Computed values

ThSiSe(101) surface (I4/mmm, no. 139), terminated by a half-occupied layer of Si over Se by r2SCAN meta-GGA => average surface stress (fxx + fyy)/2 (positive in tension) 1.5 N/m